{"formula": "N₂BrCl", "sg": "C2/c", "xc": "r²SCAN+rVV10", "closest N–N contact distance [Å]": 1.09, "minimum Br–Cl interatomic distance [Å]": 2.40}
{"formula": "ZrNiPt₂", "sg": "I4/mmm", "xc": "r2SCAN", "closest Pt–Pt contact distance [Å]": 2.78, "minimum Zr–Ni interatomic distance [Å]": 2.78}
{"formula": "CsAgMnTe₃", "sg": "P2₁/m", "xc": "r²SCAN+rVV10", "minimum Mn–Te interatomic distance [Å]": 2.74, "minimum Ag–Te interatomic distance [Å]": 2.82, "minimum Cs–Te interatomic distance [Å]": 3.78}
{"formula": "LaNi₂Ir", "sg": "R3̄m", "xc": "r2SCAN", "minimum Ni–Ir interatomic distance [Å]": 2.45, "minimum La–Ni interatomic distance [Å]": 2.68}